With r²SCAN+SOC, we obtain for Rb4Sb2Zn [R-3m] a cell volume V (hexagonal axes, 21 atoms) of 1002 Å³. Calculations on ordered In0.6Al0.4As0.6Sb0.4 [R3m] with PET-OMat-S (machine-learned potential) yield a volume of the conventional unit cell (hexagonal axes, 30 atoms) of 893.8 Å³. With r²SCAN, we obtain for CdCu2GeS2Se2 [Pmn21] a cell volume V of 341.6 Å³ and a number of atoms in the cell of 16. With r²SCAN+rVV10, we obtain for Br6CsSb [R-3m] a volume of the unit cell (hexagonal axes, 24 atoms) of 839.8 Å³ and a volume per atom of 34.99 Å³. With vdW-DF2, we obtain for NaSe [R3m] a unit-cell volume (hexagonal axes) of 326.5 Å³, a number of atoms in the cell of 12 and a volume per atom of 27.21 Å³. Calculations on hcp Sc [P63/mmc] with r²SCAN+rVV10 yield a volume of the unit cell (2 atoms) of 49.46 Å³. Calculations on Al5Fe2Hf [I4/mmm] with r²SCAN yield a unit cell volume of 235.8 Å³ and a number of atoms in the cell of 16. With PET-MAD-S 1.6 (machine-learned potential), we obtain for W3MoO12 [Amm2] a conventional cell volume (32 atoms) of 447.8 Å³. Calculations on Ga3V [I4/mmm] with r²SCAN yield a cell volume V of 115.1 Å³, a number of atoms in the cell of 8 and a volume per atom of 14.38 Å³. With PET-MAD-S 1.6 (machine-learned potential), we obtain for NbO3Ta [Cm] a unit cell volume of 229.7 Å³ and a number of atoms in the cell of 20. Calculations on H3Li2Pd2 [Cmmm] with r²SCAN yield a conventional cell volume of 125.7 Å³, a number of formula units Z of 2 and a volume per atom of 8.980 Å³. With r²SCAN, we obtain for Mg5Sn3 [Cmmm] a cell volume of 376.3 Å³ and a number of formula units Z of 2. With MACE-MPA-0 (machine-learned potential), we obtain for AlGa2N2P [Imm2] a volume of the conventional unit cell of 168.4 Å³, a number of formula units Z of 2 and a volume per atom of 14.04 Å³. Calculations on Al2LaO6Y [P21/c] with r²SCAN yield a cell volume V of 422.8 Å³ and a number of atoms in the cell of 40. Calculations on Ba2O8Ru3 [C2/m] with r²SCAN yield a unit cell volume (Z = 2) of 384.4 Å³. Calculations on CoSnWO6 [Pbcn] with r²SCAN+U+rVV10 yield a volume of the unit cell of 403.9 Å³, a number of atoms in the cell of 36 and a volume per atom of 11.22 Å³.